Calculated properties

Pd2PbBi (space group Cmc21) / DFT-r2SCAN / closest Pd–Pd contact distance: 2.85 angstrom / Pd–Bi nearest-neighbor distance: 2.87 angstrom / Pd–Pb nearest-neighbor distance: 2.88 angstrom
novgorodovaite (Ca₂(C₂O₄)Cl₂·2H₂O) / DFT-r2SCAN / H–O nearest-neighbor distance: 0.98 angstrom / C–O nearest-neighbor distance: 1.26 angstrom / H–Cl nearest-neighbor distance: 2.16 angstrom / Ca–O nearest-neighbor distance: 2.43 angstrom
Mn2HfF8 (space group C2/m) / r²SCAN+U / Hf–F nearest-neighbor distance: 1.99 angstrom / Mn–F nearest-neighbor distance: 2.09 angstrom
triclinic CuRaP₂O₇ (space group P-1) / DFT-r2SCAN / P–O nearest-neighbor distance: 1.49 angstrom / Cu–O nearest-neighbor distance: 1.93 angstrom / Ra–O nearest-neighbor distance: 2.83 angstrom
monoclinic In₃ZnLa₂ (space group Cm) / DFT-r2SCAN / Zn–In nearest-neighbor distance: 2.77 angstrom / closest In–In contact distance: 2.91 angstrom / La–In nearest-neighbor distance: 3.33 angstrom
monoclinic YTlCs₂Cl₆ (space group P2₁/c) / r²SCAN+rVV10 / Y–Cl nearest-neighbor distance: 2.63 angstrom / Tl–Cl nearest-neighbor distance: 3.09 angstrom / Cs–Cl nearest-neighbor distance: 3.45 angstrom
hexagonal Bi₂CuZr₆ (space group P-62m) / DFT-r2SCAN / Zr–Cu nearest-neighbor distance: 2.66 angstrom / Zr–Bi nearest-neighbor distance: 3.06 angstrom
orthorhombic Cr₂MgAg₂O₈ (space group Amm2) / DFT-r2SCAN / Cr–O nearest-neighbor distance: 1.61 angstrom / Mg–O nearest-neighbor distance: 1.95 angstrom / Ag–O nearest-neighbor distance: 2.29 angstrom
monoclinic Mg₃Ba₂F₁₀ (space group C2/m) / DFT-r2SCAN / Mg–F nearest-neighbor distance: 1.93 angstrom / Ba–F nearest-neighbor distance: 2.60 angstrom
ZrOTe (space group P4/nmm) / r²SCAN+rVV10 / Zr–O nearest-neighbor distance: 2.18 angstrom / Zr–Te nearest-neighbor distance: 3.07 angstrom
Na3Cr2TiSe6 (space group C2/m) / DFT-r2SCAN / Cr–Se nearest-neighbor distance: 2.57 angstrom / Ti–Se nearest-neighbor distance: 2.63 angstrom / Na–Se nearest-neighbor distance: 2.93 angstrom
triclinic ReP₂O₇ (space group P-1) / DFT-r2SCAN / P–O nearest-neighbor distance: 1.51 angstrom / Re–O nearest-neighbor distance: 2.00 angstrom
PtO2 (space group Pa-3) / DFT-r2SCAN / Pt–O nearest-neighbor distance: 2.01 angstrom
LaPtPO (space group P4/nmm) / DFT-r2SCAN / La–O nearest-neighbor distance: 2.40 angstrom / Pt–P nearest-neighbor distance: 2.40 angstrom
NpH3CPO5 (space group P-1) / r²SCAN+rVV10 / H–C nearest-neighbor distance: 1.09 angstrom / P–O nearest-neighbor distance: 1.52 angstrom / Np–O nearest-neighbor distance: 1.74 angstrom
monoclinic Gd₂Si₂O₇ (space group C2/m) / DFT-r2SCAN / Si–O nearest-neighbor distance: 1.62 angstrom / Gd–O nearest-neighbor distance: 2.29 angstrom
orthorhombic CuPt₅Pd₆ (space group Cmmm) / DFT-r2SCAN / Pd–Pt nearest-neighbor distance: 2.68 angstrom / Pd–Cu nearest-neighbor distance: 2.71 angstrom / closest Pt–Pt contact distance: 2.75 angstrom
trigonal Zn₂Pt₂ZrSc (space group P-3m1) / DFT-r2SCAN / Pt–Zn nearest-neighbor distance: 2.54 angstrom / Sc–Zn nearest-neighbor distance: 2.94 angstrom / Zr–Pt nearest-neighbor distance: 2.94 angstrom
rhombohedral HfNp₃K₃S₈ (space group R-3m) / r²SCAN+rVV10 / Hf–S nearest-neighbor distance: 2.58 angstrom / Np–S nearest-neighbor distance: 2.79 angstrom / K–S nearest-neighbor distance: 3.17 angstrom
orthorhombic Pb₃O₅Te (space group Cmc2₁) / r²SCAN+rVV10 / Te–O nearest-neighbor distance: 1.86 angstrom / Pb–O nearest-neighbor distance: 2.18 angstrom
monoclinic YSi₄B₁₈C (space group C2/m) / DFT-r2SCAN / B–C nearest-neighbor distance: 1.67 angstrom / closest B–B contact distance: 1.70 angstrom / Si–B nearest-neighbor distance: 1.99 angstrom / closest Si–Si contact distance: 2.32 angstrom / Y–B nearest-neighbor distance: 2.73 angstrom
orthorhombic SnSc₂Se (space group Pmmn) / DFT-r2SCAN / Sc–Se nearest-neighbor distance: 2.74 angstrom / Sc–Sn nearest-neighbor distance: 2.88 angstrom
Fr3NbF7 (space group Cm) / DFT-r2SCAN / Nb–F nearest-neighbor distance: 2.03 angstrom / Fr–F nearest-neighbor distance: 2.96 angstrom
triclinic C₈H₂₃AgN₂O₅ (space group P-1) / r²SCAN+rVV10 / O–H nearest-neighbor distance: 0.97 angstrom / N–H nearest-neighbor distance: 1.02 angstrom / C–H nearest-neighbor distance: 1.09 angstrom / C–O nearest-neighbor distance: 1.26 angstrom / Ag–N nearest-neighbor distance: 2.16 angstrom
La2Au4GaSn3 (space group P-4m2) / DFT-r2SCAN / Au–Sn nearest-neighbor distance: 2.65 angstrom / Au–Ga nearest-neighbor distance: 2.69 angstrom / La–Sn nearest-neighbor distance: 3.49 angstrom
Sr2GeSi (space group P21/m) / DFT-r2SCAN / Ge–Si nearest-neighbor distance: 2.56 angstrom / Sr–Si nearest-neighbor distance: 3.26 angstrom
orthorhombic Ti₃Sc (space group Cmcm) / DFT-r2SCAN / closest Ti–Ti contact distance: 2.92 angstrom / Sc–Ti nearest-neighbor distance: 2.96 angstrom
cubic AgCo₄Nb (space group F-43m) / DFT-r2SCAN / closest Co–Co contact distance: 2.38 angstrom / Co–Ag nearest-neighbor distance: 2.80 angstrom / Nb–Co nearest-neighbor distance: 2.80 angstrom
monoclinic C₆H₁₀Br₂Cl₂CuN₈ (space group P2₁/c) / r²SCAN+rVV10 / C–H nearest-neighbor distance: 1.08 angstrom / closest N–N contact distance: 1.28 angstrom / C–N nearest-neighbor distance: 1.32 angstrom / C–Cl nearest-neighbor distance: 1.79 angstrom / Cu–N nearest-neighbor distance: 1.96 angstrom / Cu–Br nearest-neighbor distance: 2.47 angstrom
DyFe2PaO8 (space group I-4m2) / r²SCAN+U / Fe–O nearest-neighbor distance: 1.71 angstrom / Pa–O nearest-neighbor distance: 2.17 angstrom / Dy–O nearest-neighbor distance: 2.32 angstrom
cubic PdMg₂Sc (space group F-43m) / DFT-r2SCAN / closest Mg–Mg contact distance: 2.90 angstrom / Sc–Mg nearest-neighbor distance: 2.90 angstrom / Sc–Pd nearest-neighbor distance: 2.90 angstrom
monoclinic PuMgF₅ (space group C2/c) / DFT-r2SCAN / Mg–F nearest-neighbor distance: 1.94 angstrom / Pu–F nearest-neighbor distance: 2.23 angstrom